Simulation summary

Calculations on tetragonal Ba$_{6}$Rb$_{2}$Sb$_{5}$HO [I4/mcm, No. 140] with r2SCAN+rVV10 yield a K/G of 1.63, a longitudinal sound velocity of 3.20 km/s, a transverse speed of sound of 1.86 km/s, an average elastic wave velocity v$_{m}$ of 2.06 km/s, a Debye temperature T$_{D}$ of 185 K and a minimum lattice thermal conductivity κ$_{min}$ of 0.35 W/m·K.

Calculations on cubic In$_{2}$Zr$_{6}$H [Fm$\bar{3}$m, No. 225] with DFT-r2SCAN yield a ħω_p (intraband, unscreened) of 2.95 eV, a position of the lowest plasmon resonance of 15.73 eV, a solar absorptance at zero transmittance of 41 %, a visible light transmittance of a 10 nm film of 24 % and a mean imaginary part of the interband dielectric function from 800 to 2500 nm of 47.

Calculations on trigonal Ti$_{3}$SiCN [P$\bar{3}$m1, No. 164] with DFT-r2SCAN yield a principal EFG component V$_{zz}$ at the Si site of -8.21 ×10²¹ V/m², an EFG asymmetry (Si) of 0.00, a principal EFG component V$_{zz}$ at the C site of 0.31 ×10²¹ V/m², an EFG asymmetry (C) of 0.00, a principal EFG component V$_{zz}$ at the N site of -0.24 ×10²¹ V/m² and an EFG asymmetry (N) of 0.00.

With DFT-r2SCAN, we obtain for monoclinic RhZr$_{4}$Hf [C2/m, No. 12] a calculated electronic band gap E$_{g}$ with SOC included of 0.00 eV.